Computed values

We ran r2SCAN+rVV10 on the (331) surface of RaF2 (space group Fm-3m) and found that its surface energy γ is 0.50 J m-2.
When the (11-20) facet of Rb4PtAs2 (space group R-3m) (8.7 Å film) is calculated with AM05 (remark: doubtful: it includes the strain energy of another functional's geometry), the surface energy γ is 0.30 J m-2.